Computed values

When zinc-blende ZnSe (F-43m) is calculated with GGA-PBEsol, the Γ-point TO mode frequency is 209 cm-1. In the lab, it shows a zone-centre TO phonon of 203 cm⁻¹ (zincblende, Raman scattering).
We ran vdW-DF2 on zinc telluride (ZnTe) and found that its Γ-point TO mode frequency is 148 cm-1. When ZnTe (F-43m) is measured, the zone-centre TO phonon is 179 cm⁻¹ (zincblende, 298 K, Raman scattering).